| Formula | Symmetry | Theory | Result |
|---|---|---|---|
| Al₅P₃As₂ | Cm, No. 8 | GGA-PBEsol | unit cell volume (20 atoms) 429.2 Å³; volume per atom 21.46 Å³ |
| LaAu₂ZnSi | I4̄m2, No. 119 | PBEsol+D3 | unit-cell volume 195.1 Å³; number of atoms in the cell 10 |
| In₂PAs | P3m1, No. 156 | AM05 | cell volume V 107.7 Å³; number of atoms in the cell 4 |
| MnInCl₃ | Pm3̄m, No. 221 | r2SCAN+U | cell volume V 127.0 Å³; number of atoms in the cell 5 |
| La₄Al₃ | R3̄, No. 148 | r2SCAN+SOC | unit cell volume (hexagonal axes, 42 atoms) 1200 Å³ |
| PtAl₃ | P6₃/mmc, No. 194 | PET-MAD-S 1.6 (machine-learned potential) | unit cell volume (Z = 2) 126.3 Å³; volume per atom 15.78 Å³ |
| rock-salt PuSe | - | rMS-RPBEl | cell volume 198.3 Å³; number of atoms in the cell 8 |
| ScGaN2 | Pmc21 | HSE | volume of the unit cell 102.1 Å³; number of formula units Z 2 |
| TiMo₂ | I4/mmm, No. 139 | GGA-PBE | unit-cell volume (Z = 2) 95.10 Å³ |
| rock-salt CaTe | Fm3̄m, No. 225 | r²SCAN | unit cell volume 259.8 Å³; number of atoms in the cell 8; volume per atom 32.48 Å³ |
| Hf₂SnO₆ | Immm, No. 71 | SevenNet-0 (machine-learned potential) | unit-cell volume 200.4 Å³; number of formula units Z 2 |
| anatase-type ZrO₂ | - | GGA-PBEsol | volume of the conventional unit cell (12 atoms) 170.0 Å³ |